First-principles data

Calculations on TiTaV₄ (F4̄3m) with PBE yield a formation energy of -0.01 eV per atom.
With PET-OMAD-S (machine-learned potential), we obtain for NaGe₃ (Pm3̄m) a formation energy of 0.09 eV per atom.
Calculations on Cs2In3Sb3Te (Cm) with r2SCAN+rVV10 yield a formation energy of -0.53 eV per atom.
Calculations on LuBiO₂Cl₂ (R3m) with r2SCAN+rVV10 yield a formation energy of -2.37 eV per atom.
Calculations on NbRh2Zn (Fm-3m) with PBE yield a formation energy of -0.48 eV per atom.
Calculations on P₃N₃Br₁₀ (Cm) with PBE+D3 yield a formation energy of -0.20 eV per atom.
With optB86b-vdW, we obtain for PdSi₂S₅ (Amm2) a formation energy of -0.58 eV per atom.
With HSE06, we obtain for copper antimony ditelluride (P3m1) a formation energy of -0.13 eV per atom.
Calculations on (CNCl)(CCl₄) (P3m1) with r2SCAN+D4 yield a formation energy of -0.03 eV per atom.
With r²SCAN, we obtain for YCu2Si2 (I4/mmm) a formation energy of -0.64 eV per atom.
Calculations on InBr (P213) with HSE06+D3 yield a formation energy of -0.62 eV per atom. Experiment gives InBr (Cmcm) a formation enthalpy of -173.8 kJ/mol (298 K).
With r2SCAN+rVV10, we obtain for AuW₂S₄Br (Pmc2₁) a formation energy of -0.68 eV per atom.
With PBE, we obtain for CdPb₂S₂Se (I4/mmm) a formation energy of -0.51 eV per atom.
Calculations on lithium difluorophosphate (Cmcm) with r2SCAN+rVV10 yield a formation energy of -2.71 eV per atom.
Calculations on RbGaF4 (P4/mbm) with r2SCAN+rVV10 yield a formation energy of -3.06 eV per atom.
Calculations on SnTa2MoS6 (P6322) with r2SCAN+rVV10 yield a formation energy of -1.07 eV per atom.